| formula | symmetry | theory | result |
|---|---|---|---|
| CdZnGe2Bi4 | I-4, no. 82 | LDA | unit cell volume 504.3 Å³; number of formula units Z 2 |
| gittinsite (ZrCaSi2O7) | - | rigid-ion Morse (force field) | unit cell volume 277.1 Å³; number of atoms in the cell 22 |